Calculated properties

NbFe6Sn6 intermetallic (#191); vdW-DF-cx (remark: another spin order may be lower); magnetic moment: 13.42 μB/formula unit
titanium scandium oxide (TiScO3) (#161); DFT-LDA; magnetic moment per formula unit: 0.23 μB
AgCs2AsSe4 (#70); r2SCAN+rVV10; total magnetic moment: 0.00 μB/formula unit
Pt3Ni7 intermetallic (#25); DFT-LDA; total magnetic moment per formula unit: 5.23 μB
RhCoAl2 intermetallic (#123); WC; total spin moment: 0.23 μB/formula unit
RhCo7 intermetallic (#69); rev-vdW-DF2 (remark: another spin order may be lower); magnetic moment: 12.19 μB/formula unit
gold tin antimonide (Au2SnSb) (#187); r2SCAN meta-GGA; total magnetic moment: 0.00 μB/formula unit
TiCu2Gd2PrLaO10 (#4); r2SCAN+U (remark: 4f moments left out); net moment: 0.00 μB per formula unit
Sr2ZnAl intermetallic (#38); r2SCAN+rVV10; total magnetic moment: 0.00 μB/formula unit
MgFeAg2 (P4/mmm); r2SCAN meta-GGA (remark: the magnetic order is undecided); total spin moment per formula unit: 2.66 μB
ZrTl2SeS2 (#11); HSE06+D3; magnetic moment: 0.00 μB per formula unit
EuHPO4 (#11); r2SCAN+rVV10 (remark: the magnetic order is undecided); total spin moment: 7.0 μB per formula unit
Sr2LuUO6 (P21/c); r2SCAN+U (remark: the magnetic order is undecided); magnetic moment: 1.0 μB/formula unit
magnesium titanium oxide (Mg4TiO5) (#139); r2SCAN meta-GGA; net magnetic moment: 0.00 μB per formula unit
CsBSe3 (#9); r2SCAN+rVV10; net moment: 0.00 μB per formula unit
CaMn3Pt2 intermetallic (#191); r2SCAN meta-GGA; magnetic moment: 0.00 μB/formula unit
GaCsSI2 (#2); r2SCAN meta-GGA; total magnetic moment: 0.00 μB per formula unit
Sb7AsF40 (#2); rev-vdW-DF2; magnetic moment: 0.00 μB/formula unit
Li5SbO5 (#12); r2SCAN meta-GGA; magnetic moment per formula unit: 0.00 μB
Sc2VInN (P4/mmm); r2SCAN meta-GGA; magnetic moment: 0.00 μB per formula unit
Ru3CoPtNi (P4mm); AM05 (remark: another spin order may be lower); magnetic moment: 1.08 μB/formula unit
TaFeAuAl intermetallic (#216); LDA+SOC (remark: not the ground state); net moment: 1.34 μB per formula unit
sodium thallium ruthenium fluoride (NaTlRuF6) (#216); r2SCAN meta-GGA (remark: another spin order may be lower); magnetic moment: 2.00 μB per formula unit
calcium nickel manganese oxide (Ca3NiMnO6) (#167); r2SCAN meta-GGA (remark: not the ground state); total spin moment per formula unit: 5.00 μB
chromium titanium cobalt silicide (CrTiCoSi) (#216); WC (remark: another spin order may be lower); magnetic moment: 0.97 μB/formula unit
strontium gold fluoride (SrAuF) (#129); HSEsol; net moment per formula unit: 0.00 μB
cesium cadmium arsenide (CsCdAs) (#187); HSEsol; net moment per formula unit: 0.00 μB
yttrium zirconium iridium oxide (YZrIrO6) (#29); r2SCAN meta-GGA; magnetic moment: 0.00 μB/formula unit
dolomite calcium magnesium carbonate (#148); r2SCAN+U; total spin moment per formula unit: 0.00 μB
WV2IrO8 (Imm2); vdW-DF-C09 (remark: another spin order may be lower); magnetic moment: 2.08 μB per formula unit
Nb4Co5Sb5 (I-4); GGA-PBE; net moment per formula unit: 0.00 μB
copper tungsten nitride (CuW23N48) (#21); r2SCAN meta-GGA; net moment: 5.00 μB/formula unit